Simulation summary

compound, symmetry, functional, result
trigonal VBiKBr6, P-31c, r2SCAN+U+rVV10, nearest neighbours (V–Br) 2.66 Å; nearest neighbours (Bi–Br) 2.87 Å; nearest neighbours (K–Br) 3.22 Å
monoclinic AcInRb2Cl6, P21/c, r2SCAN+rVV10, nearest neighbours (Ac–Cl) 2.87 Å; nearest neighbours (In–Cl) 3.12 Å; nearest neighbours (Rb–Cl) 3.25 Å